{"compound": "HfTiNbAu", "space_group": "P4mm", "method": "r²SCAN", "volume-normalized absorption cross section of a small nanosphere in water (400–700 nm) [μm²/μm³]": 15, "volume-normalized absorption cross section of a small nanosphere in water (700–1350 nm) [μm²/μm³]": 5.0}
{"compound": "ZrNb2Si2 (zirconium niobium silicide)", "space_group": "P4/mbm", "method": "r²SCAN", "volume-normalized absorption cross section of a small nanosphere in water (400–700 nm) [μm²/μm³]": 12, "volume-normalized absorption cross section of a small nanosphere in water (700–1350 nm) [μm²/μm³]": 4.3}
{"compound": "intermetallic Y4Mg", "space_group": "R-3m", "method": "r²SCAN", "volume-normalized absorption cross section of a small nanosphere in water (400–700 nm) [μm²/μm³]": 21, "volume-normalized absorption cross section of a small nanosphere in water (700–1350 nm) [μm²/μm³]": 5.6}
{"compound": "Cu3SnSeS3", "space_group": "Cm", "method": "r²SCAN", "volume-normalized absorption cross section of a small nanosphere in water (400–700 nm) [μm²/μm³]": 11, "volume-normalized absorption cross section of a small nanosphere in water (700–1350 nm) [μm²/μm³]": 14}
{"compound": "intermetallic LaNiRu2Ga4", "space_group": "R-3m", "method": "r²SCAN", "volume-normalized absorption cross section of a small nanosphere in water (400–700 nm) [μm²/μm³]": 18, "volume-normalized absorption cross section of a small nanosphere in water (700–1350 nm) [μm²/μm³]": 6.0}
{"compound": "intermetallic Ti2MnFe", "space_group": "P4/mmm", "method": "r²SCAN", "volume-normalized absorption cross section of a small nanosphere in water (400–700 nm) [μm²/μm³]": 8.9, "volume-normalized absorption cross section of a small nanosphere in water (700–1350 nm) [μm²/μm³]": 5.2}
{"compound": "MnCoRuSn", "space_group": "F-43m", "method": "r²SCAN", "volume-normalized absorption cross section of a small nanosphere in water (400–700 nm) [μm²/μm³]": 10, "volume-normalized absorption cross section of a small nanosphere in water (700–1350 nm) [μm²/μm³]": 5.0}
{"compound": "intermetallic RhPt3Al", "space_group": "Cmcm", "method": "r²SCAN", "volume-normalized absorption cross section of a small nanosphere in water (400–700 nm) [μm²/μm³]": 12, "volume-normalized absorption cross section of a small nanosphere in water (700–1350 nm) [μm²/μm³]": 3.2}
{"compound": "intermetallic Ca3Ag3Zn2", "space_group": "Cmcm", "method": "r²SCAN", "volume-normalized absorption cross section of a small nanosphere in water (400–700 nm) [μm²/μm³]": 29, "volume-normalized absorption cross section of a small nanosphere in water (700–1350 nm) [μm²/μm³]": 3.7}
{"compound": "Pt5Si (platinum silicide)", "space_group": "C2/m", "method": "r²SCAN", "volume-normalized absorption cross section of a small nanosphere in water (400–700 nm) [μm²/μm³]": 16, "volume-normalized absorption cross section of a small nanosphere in water (700–1350 nm) [μm²/μm³]": 3.7}
{"compound": "Zr2Ti3S2", "space_group": "C2/m", "method": "r²SCAN", "volume-normalized absorption cross section of a small nanosphere in water (400–700 nm) [μm²/μm³]": 13, "volume-normalized absorption cross section of a small nanosphere in water (700–1350 nm) [μm²/μm³]": 4.7}
{"compound": "intermetallic Pd2AuIn2", "space_group": "P4/mbm", "method": "r²SCAN", "volume-normalized absorption cross section of a small nanosphere in water (400–700 nm) [μm²/μm³]": 19, "volume-normalized absorption cross section of a small nanosphere in water (700–1350 nm) [μm²/μm³]": 6.4}
{"compound": "ScHf5C6 (scandium hafnium carbide)", "space_group": "C2/m", "method": "r²SCAN", "volume-normalized absorption cross section of a small nanosphere in water (400–700 nm) [μm²/μm³]": 22, "volume-normalized absorption cross section of a small nanosphere in water (700–1350 nm) [μm²/μm³]": 7.3}
{"compound": "intermetallic Zr5Ir3", "space_group": "P63/mcm", "method": "r²SCAN", "volume-normalized absorption cross section of a small nanosphere in water (400–700 nm) [μm²/μm³]": 12, "volume-normalized absorption cross section of a small nanosphere in water (700–1350 nm) [μm²/μm³]": 3.9}
{"compound": "Sc2Hf3TaN6 (scandium hafnium tantalum nitride)", "space_group": "C2/m", "method": "r²SCAN", "volume-normalized absorption cross section of a small nanosphere in water (400–700 nm) [μm²/μm³]": 62, "volume-normalized absorption cross section of a small nanosphere in water (700–1350 nm) [μm²/μm³]": 1.5}
{"compound": "intermetallic HfNi2Sn2", "space_group": "P4/nmm", "method": "r²SCAN", "volume-normalized absorption cross section of a small nanosphere in water (400–700 nm) [μm²/μm³]": 15, "volume-normalized absorption cross section of a small nanosphere in water (700–1350 nm) [μm²/μm³]": 4.9}
{"compound": "intermetallic Sr3Ni4Ga4", "space_group": "I-43m", "method": "r²SCAN", "volume-normalized absorption cross section of a small nanosphere in water (400–700 nm) [μm²/μm³]": 23, "volume-normalized absorption cross section of a small nanosphere in water (700–1350 nm) [μm²/μm³]": 7.6}
{"compound": "ScFeNi2C (scandium iron nickel carbide)", "space_group": "P4/mmm", "method": "r²SCAN", "volume-normalized absorption cross section of a small nanosphere in water (400–700 nm) [μm²/μm³]": 16, "volume-normalized absorption cross section of a small nanosphere in water (700–1350 nm) [μm²/μm³]": 6.0}
{"compound": "intermetallic YIr2Al3", "space_group": "P6/mmm", "method": "r²SCAN", "volume-normalized absorption cross section of a small nanosphere in water (400–700 nm) [μm²/μm³]": 20, "volume-normalized absorption cross section of a small nanosphere in water (700–1350 nm) [μm²/μm³]": 5.9}
{"compound": "intermetallic ZrTaNb3", "space_group": "Cmcm", "method": "r²SCAN", "volume-normalized absorption cross section of a small nanosphere in water (400–700 nm) [μm²/μm³]": 16, "volume-normalized absorption cross section of a small nanosphere in water (700–1350 nm) [μm²/μm³]": 3.4}
{"compound": "Y4C2BiSb", "space_group": "P-6m2", "method": "r²SCAN", "volume-normalized absorption cross section of a small nanosphere in water (400–700 nm) [μm²/μm³]": 24, "volume-normalized absorption cross section of a small nanosphere in water (700–1350 nm) [μm²/μm³]": 6.0}
{"compound": "BaSbP", "space_group": "P21/m", "method": "r2SCAN+rVV10", "volume-normalized absorption cross section of a small nanosphere in water (400–700 nm) [μm²/μm³]": 18, "volume-normalized absorption cross section of a small nanosphere in water (700–1350 nm) [μm²/μm³]": 3.3}
{"compound": "LaMg2Cu2", "space_group": "I4/mmm", "method": "r²SCAN", "volume-normalized absorption cross section of a small nanosphere in water (400–700 nm) [μm²/μm³]": 26, "volume-normalized absorption cross section of a small nanosphere in water (700–1350 nm) [μm²/μm³]": 4.8}
{"compound": "intermetallic CoPt5Cu4", "space_group": "P4/mmm", "method": "r²SCAN", "volume-normalized absorption cross section of a small nanosphere in water (400–700 nm) [μm²/μm³]": 16, "volume-normalized absorption cross section of a small nanosphere in water (700–1350 nm) [μm²/μm³]": 3.4}
{"compound": "Ca2Ni2Zn15", "space_group": "R-3m", "method": "r²SCAN", "volume-normalized absorption cross section of a small nanosphere in water (400–700 nm) [μm²/μm³]": 15, "volume-normalized absorption cross section of a small nanosphere in water (700–1350 nm) [μm²/μm³]": 3.4}
{"compound": "intermetallic IrAu3Zn4", "space_group": "P4/mmm", "method": "r²SCAN", "volume-normalized absorption cross section of a small nanosphere in water (400–700 nm) [μm²/μm³]": 20, "volume-normalized absorption cross section of a small nanosphere in water (700–1350 nm) [μm²/μm³]": 2.9}
{"compound": "Gd2CoSi2 (gadolinium cobalt silicide)", "space_group": "C2/m", "method": "r²SCAN", "volume-normalized absorption cross section of a small nanosphere in water (400–700 nm) [μm²/μm³]": 14, "volume-normalized absorption cross section of a small nanosphere in water (700–1350 nm) [μm²/μm³]": 5.4}
{"compound": "intermetallic Ba2Au5Ga", "space_group": "I4mm", "method": "r²SCAN", "volume-normalized absorption cross section of a small nanosphere in water (400–700 nm) [μm²/μm³]": 25, "volume-normalized absorption cross section of a small nanosphere in water (700–1350 nm) [μm²/μm³]": 6.5}
{"compound": "intermetallic MoPd12Zn3", "space_group": "P4/mmm", "method": "r²SCAN", "volume-normalized absorption cross section of a small nanosphere in water (400–700 nm) [μm²/μm³]": 13, "volume-normalized absorption cross section of a small nanosphere in water (700–1350 nm) [μm²/μm³]": 3.2}
{"compound": "TaVB3 (tantalum vanadium boride)", "space_group": "Cmcm", "method": "r²SCAN", "volume-normalized absorption cross section of a small nanosphere in water (400–700 nm) [μm²/μm³]": 15, "volume-normalized absorption cross section of a small nanosphere in water (700–1350 nm) [μm²/μm³]": 4.3}
{"compound": "Y2GaSb (yttrium gallium antimonide)", "space_group": "Cmcm", "method": "r2SCAN+rVV10", "volume-normalized absorption cross section of a small nanosphere in water (400–700 nm) [μm²/μm³]": 15, "volume-normalized absorption cross section of a small nanosphere in water (700–1350 nm) [μm²/μm³]": 6.1}
{"compound": "Mn2FeNiN", "space_group": "P4/mmm", "method": "r²SCAN", "volume-normalized absorption cross section of a small nanosphere in water (400–700 nm) [μm²/μm³]": 13, "volume-normalized absorption cross section of a small nanosphere in water (700–1350 nm) [μm²/μm³]": 6.5}